Simulation summary

K<sub>3</sub>Sr<sub>5</sub>Nb<sub>4</sub>V<sub>4</sub>O<sub>24</sub> (space group C2, #5) by DFT-r2SCAN -> ρ 5.12 g/cm^3, ΔE vs. competing phases 24 meV per atom, atomisation energy per atom 6.05 eV/atom, electronic density of states at the Fermi level N(E<sub>F</sub>) 0.08 per eV per atom
AgAu6Sc7O14 (space group R-3) by DFT-r2SCAN -> ρ 7.86 g/cm^3, ΔE vs. competing phases 10 meV per atom, atomisation energy per atom 5.69 eV/atom
ScMo<sub>2</sub>O<sub>6</sub> (space group P4<sub>2</sub>/mnm, #136), no spin by DFT-r2SCAN -> ρ 5.45 g/cm^3, atomisation energy per atom 6.10 eV/atom, electronic density of states at the Fermi level N(E<sub>F</sub>) 0.288 per eV per atom
lithium aluminum selenide (space group I4/mcm, #140) by DFT-PBEsol -> ρ 3.893 g/cm^3, average nearest-neighbor distance ⟨d<sub>NN</sub>⟩ 2.580 Å, cell parameter a 7.252 Å, lattice parameter c 6.225 Å, ⟨d⟩ from the Li site to its 10 NNs 3.090 Å
Ba3Sm4O9 (space group R3) by r2SCANh -> ρ 6.62 g/cm^3, ΔE vs. competing phases 42 meV per atom
BaSr<sub>2</sub>Sn<sub>3</sub>O<sub>9</sub> (space group C2, #5) by DFT-r2SCAN -> ρ 6.63 g/cm^3, ΔE vs. competing phases 12 meV per atom, atomisation energy per atom 5.17 eV/atom
CaIn<sub>2</sub>GeO<sub>6</sub> (space group R-3, #148) by DFT-r2SCAN -> ρ 5.470 g/cm^3, average nearest-neighbor distance ⟨d<sub>NN</sub>⟩ 2.012 Å, cell parameter a 5.340 Å, lattice parameter c 16.17 Å, ⟨d⟩ from the In site to its 3 NNs 2.110 Å
Cu5O2(PO4)2 (space group P-1) by r2SCAN+U -> ρ 4.76 g/cm^3, ΔE vs. competing phases 10 meV per atom
Sc<sub>2</sub>Fe<sub>3</sub>Al (space group P6<sub>3</sub>/mmc, #194) by DFT-r2SCAN -> ρ 5.16 g/cm^3, ΔE vs. competing phases 9 meV per atom, atomisation energy per atom 4.53 eV/atom, electronic density of states at the Fermi level N(E<sub>F</sub>) 0.67 per eV per atom
amorphous Ge23Se46S31 by r2SCAN+rVV10 (remark: a learned potential made the glass) -> mass density 3.512 g/cm^3, elastic modulus 12.1 GPa, average CN 2.46, bond length (mean) 2.301 Å, ΔE<sub>form</sub> -0.149 eV/atom
Zn<sub>3</sub>Ga (space group Pm-3m, #221) by DFT-r2SCAN -> ρ 7.33 g/cm^3, ΔE vs. competing phases 66 meV per atom, atomisation energy per atom 1.75 eV/atom, electronic density of states at the Fermi level N(E<sub>F</sub>) 0.28 per eV per atom
Sc2PdSi3 (space group P63/mmc) by DFT-r2SCAN -> ρ 4.59 g/cm^3, ΔE vs. competing phases 29 meV per atom, atomisation energy per atom 5.17 eV/atom, electronic density of states at the Fermi level N(E<sub>F</sub>) 0.27 per eV per atom
KGdSiS4 (space group P21/m) by DFT-r2SCAN -> ρ 3.36 g/cm^3, ΔE vs. competing phases 8 meV per atom, atomisation energy per atom 4.68 eV/atom
TaCo<sub>4</sub>Al<sub>3</sub> (space group I4/mmm, #139) by DFT-r2SCAN -> ρ 8.47 g/cm^3, ΔE vs. competing phases 26 meV per atom, atomisation energy per atom 5.20 eV/atom, electronic density of states at the Fermi level N(E<sub>F</sub>) 0.25 per eV per atom
LaCuAuGaGe (space group P-4m2, #115), 2 + 2 superlattice by DFT-r2SCAN -> ρ 9.172 g/cm^3, average nearest-neighbor distance ⟨d<sub>NN</sub>⟩ 2.687 Å, cell parameter a 4.346 Å, lattice parameter c 10.38 Å, mean interatomic distance between germanium and its 5 nearest neighbouring atoms 2.543 Å, mean interatomic distance between gallium and its 5 nearest neighbouring atoms 2.547 Å
amorphous B<sub>39</sub>Si<sub>10</sub>W<sub>51</sub> by DFT-r2SCAN (remark: a learned potential made the glass) -> mass density 13.98 g/cm^3, average CN 10.7, bond length (mean) 2.541 Å, ΔE<sub>form</sub> 0.0579 eV/atom
Ca<sub>3</sub>Ga<sub>2</sub>Si<sub>3</sub>O<sub>12</sub> garnet by r2SCAN+rVV10 -> ρ 4.17 g/cm^3, ΔE vs. competing phases -34 meV per atom, atomisation energy per atom 6.13 eV/atom
amorphous Ge<sub>46</sub>S<sub>54</sub> by r2SCAN+rVV10 (remark: a learned potential made the glass) -> mass density 3.47 g/cm^3
Fe(O<sub>2</sub>)F<sub>2</sub> (space group P-1, #2) by r2SCAN+U+rVV10 -> ρ 3.10 g/cm^3
K2In2Te3 (space group Fmm2) by r2SCAN+rVV10 -> ρ 4.66 g/cm^3, atomisation energy per atom 2.80 eV/atom
lanthanum oxynitrate (space group P-62c, #190) by DFT-r2SCAN -> ρ 4.64 g/cm^3, ΔE vs. competing phases 28 meV per atom, atomisation energy per atom 5.15 eV/atom
Mg2PN3 (space group Cmc21) by r2SCAN+rVV10 -> ρ 3.14 g/cm^3, ΔE vs. competing phases -247 meV per atom, atomisation energy per atom 4.77 eV/atom
SrAg2SiSTe3 (space group Cm) by DFT-HSE06 -> ρ 5.182 g/cm^3, average nearest-neighbor distance ⟨d<sub>NN</sub>⟩ 2.488 Å, cell parameter a 9.597 Å, lattice parameter b 9.986 Å, lattice parameter c 6.769 Å, conventional unit cell angle β 132.5 degrees
TiRhCuSn (space group F-43m, #216) by DFT-r2SCAN (remark: elastically unstable) -> ρ 9.01 g/cm^3
RbCrTe<sub>2</sub> (space group R-3m, #166) by r2SCAN+rVV10 -> ρ 5.34 g/cm^3, ΔE vs. competing phases -25 meV per atom, atomisation energy per atom 3.19 eV/atom
AlHfBO5 (space group C2/m) by DFT-r2SCAN -> ρ 6.39 g/cm^3, ΔE vs. competing phases 63 meV per atom, atomisation energy per atom 7.01 eV/atom
amorphous Zr<sub>0.48</sub>La<sub>0.26</sub>Si<sub>0.14</sub>Ti<sub>0.12</sub>O<sub>1.87</sub> by r2SCAN+rVV10 (remark: a learned potential made the glass) -> mass density 5.17 g/cm^3
CaCSbF (space group P21/c) by DFT-r2SCAN -> ρ 4.13 g/cm^3, ΔE vs. competing phases 65 meV per atom, atomisation energy per atom 5.08 eV/atom, electronic density of states at the Fermi level N(E<sub>F</sub>) 0.12 per eV per atom
InTaO4 (space group Cmc21) by DFT-r2SCAN -> ρ 7.677 g/cm^3, average nearest-neighbor distance ⟨d<sub>NN</sub>⟩ 1.961 Å, cell parameter a 3.644 Å, lattice parameter b 16.30 Å, lattice parameter c 5.242 Å, ⟨d⟩ from the In site to its 6 NNs 2.258 Å
Tl<sub>6</sub>Si<sub>2</sub>O<sub>7</sub> (space group P-3, #147) by DFT-r2SCAN -> ρ 7.11 g/cm^3, ΔE vs. competing phases -67 meV per atom, atomisation energy per atom 4.48 eV/atom
SrPtGa (space group P2<sub>1</sub>3, #198) by DFT-r2SCAN -> ρ 7.762 g/cm^3, average nearest-neighbor distance ⟨d<sub>NN</sub>⟩ 2.676 Å, cell parameter a 6.706 Å, ⟨d⟩ from the Ga site to its 3 NNs 2.439 Å
amorphous Hf<sub>0.48</sub>Ba<sub>0.4</sub>Ti<sub>0.12</sub>O<sub>1.6</sub> by r2SCAN+rVV10 (remark: a learned potential made the glass) -> mass density 6.86 g/cm^3